r²SCAN run on Ba4Cu3SnO9 (Pm-3n) finished: size of the spin moment per copper atom with spin-orbit interaction included = 0.49 Bohr magnetons
r²SCAN run on hexagonal CaCo3Si2 (calcium cobalt silicide) (P6/mmm, #191), (10-10) slab, Si-terminated, with 2 Co beneath finished: WF = 4.82 eV